Computed values

With rigid-ion Morse (force field), we obtain for ScAlO3 [R32] a cell volume V (hexagonal axes) of 303.0 Å³, a number of atoms in the cell of 30 and a volume per atom of 10.10 Å³.
With PBEsol, we obtain for Ta2O5 [Cmmm] a cell volume V (14 atoms) of 193.5 Å³.
With PET-OMAD-S (machine-learned potential), we obtain for Al4 Ga1 In1 P6 [P1, no. 1] a cell volume V (Z = 1) of 253.7 Å³.
Calculations on Ba2IrAuN [P4/mmm] with r²SCAN+rVV10 yield a cell volume V of 123.2 Å³ and a number of formula units Z of 1.
Calculations on B2PN [Pm] with GFN1-xTB (tight binding) yield a unit-cell volume (Z = 4) of 196.7 Å³ and a volume per atom of 12.30 Å³.
Calculations on Ca2 Co1 O3 [Immm, no. 71] with r2SCAN yield a unit cell volume (12 atoms) of 147.7 Å³.
With r2SCAN, we obtain for Hf7 O16 Te1 [P2_1, no. 4] a cell volume of 570.7 Å³ and a number of formula units Z of 2.
Calculations on Ca2 Cl3 Cs2 F1 H2 [Fmmm, no. 69] with r2SCAN yield a unit cell volume of 1018 Å³ and a number of atoms in the cell of 40.
With r²SCAN+SOC, we obtain for In1 Nb1 Ta1 [I4mm, no. 107] a volume of the unit cell of 115.3 Å³ and a number of formula units Z of 2.
Calculations on B3 Be1 Ru2 Y2 [P2_1, no. 4] with r2SCAN yield a unit-cell volume (16 atoms) of 206.2 Å³.
Calculations on Ag1 Cu1 Sc2 [P4mm, no. 99] with LDA yield a cell volume (4 atoms) of 69.16 Å³ and a volume per atom of 17.29 Å³.
With HSE06, we obtain for Ca1 N2 Ti1 [I-42d, no. 122] a unit cell volume of 228.3 Å³ and a number of formula units Z of 4.
With LDA, we obtain for HfSiTe [P4/nmm] a volume of the conventional unit cell (6 atoms) of 121.8 Å³.
With r²SCAN+rVV10, we obtain for NbP [P63/mmc] a unit-cell volume of 64.28 Å³ and a number of formula units Z of 2.
With HSE06, we obtain for Ag2 K2 Na2 Se3 [I4mm, no. 107] a conventional cell volume (Z = 2) of 473.8 Å³ and a volume per atom of 26.32 Å³.
Calculations on Ti2PdPtIn2 [P-6m2] with r2SCAN yield a unit cell volume (6 atoms) of 104.6 Å³.
With GFN1-xTB (tight binding), we obtain for ordered W0.75Mo0.25Se2 [P-6m2, no. 187] a volume of the conventional unit cell (12 atoms) of 228.5 Å³ and a volume per atom of 19.04 Å³.
With r²SCAN+rVV10, we obtain for La2Bi [I4/mmm] a unit cell volume (12 atoms) of 406.3 Å³.
With HSE06, we obtain for Bi1 Ca2 Cd2 K4 Sb3 [Fmm2, no. 42] a cell volume (Z = 4) of 1703 Å³.
With LDA, we obtain for Ag1 Mg1 P1 [P-62m, no. 189] a unit cell volume of 151.0 Å³, a number of formula units Z of 3 and a volume per atom of 16.78 Å³.
With r2SCAN, we obtain for Co1 Ge1 Ni4 Te2 [R-3m, no. 166] a unit cell volume (hexagonal axes, Z = 3) of 361.7 Å³ and a volume per atom of 15.07 Å³.
Calculations on antiperovskite Ca3SnO [Pm-3m] with HSE06 yield a cell volume of 112.5 Å³ and a number of atoms in the cell of 5.
With LDA, we obtain for kesterite copper zinc tin selenide a volume of the conventional unit cell of 354.3 Å³, a number of formula units Z of 2 and a volume per atom of 22.15 Å³.
With r2SCAN, we obtain for Al1 B1 Mn2 [Cmcm, no. 63] a unit-cell volume (Z = 4) of 179.4 Å³.